First-principles data

Bi₂Pd₇MnAs₂ (I4/mmm); r²SCAN; size of the spin moment per manganese atom with spin-orbit interaction included 4.21 μB; total ms (with SOC) 4.30 μB per formula unit
Y6Ni13Al4 (Im-3m); r²SCAN; reflection dip wavelength λ_dip 390 nm; reflectance at the dip 48 %
Hf5Te4 (I4/m), +0.5% biaxial strain in the (001) plane; r²SCAN; unit-cell edge length a 10.76 Å; lattice constant c 3.764 Å; ρ 10.70 g/cm^3; ⟨dNN⟩ 2.924 Å; shortest center-to-vertex distance in the Te coordination polyhedron 2.902 Å; largest Te–ligand distance in the first coordination shell 3.100 Å
Ga₃AlSb₃As (Pm); HSE06; heat of formation -0.29 eV/atom